First-principles data

r2SCAN meta-GGA predicts that tetragonal Zr₂Os (I4/mcm) has a net magnetic moment μ of 0.00 Bohr magnetons per atom.

PBE+D3(BJ) predicts that a sheet of Cu2STe (P4mm) (1 layer) has an energy of cleavage of 0.82 J/m2.

DFT (PBE) gives tetragonal La₅Cu₃O₁₁ (P4/mmm) a maximum on-site magnetic moment of 0.24 Bohr magnetons, a Js of 0.00 T, an absolute spin polarisation at the Fermi level of 0.0 % and an energy of the lowest non-ferromagnetic order relative to the ferromagnetic state of -3.4 meV per magnetic atom.

rigid-ion Morse (force field) predicts that cuprite Cu₂O (ε_biax = +0.5% in the (001) plane) has an energy difference ΔE with respect to the unstrained lattice of -0.052 meV per atom and a direction-averaged in-plane stress σip (positive for tension) of -0.130 GPa.

DFT (PBE) predicts that tetragonal Hf₄TiGa₃ (I4/mcm) has a theoretical energy band gap of 0.00 eV.

DFT (PBEsol) predicts that AlBN2 (R3m) (-0.5% uniaxial strain along [0001]) has a V/N of 8.2 A^3/atom.

PBEsol+DMFT at 600 K with a fixed double counting predicts that tetragonal NiPd (P4/nmm) has a magnetic-ion contribution to the states at the poorer edge of the DMFT gap (0 if there is no gap or a wide band sets it) of 0.0 %.

MACE-MPA-0 (machine-learned potential) gives tetragonal LiSnP (P4/nmm) (remark: doubtful: the cell is unstable against strain in DFT) an elastic modulus C11 of 29.93 GPa, an elastic modulus C12 of 43.40 GPa, an elastic modulus C13 of 22.60 GPa, an elastic modulus C33 of 61.85 GPa and an elastic modulus C44 of 10.29 GPa.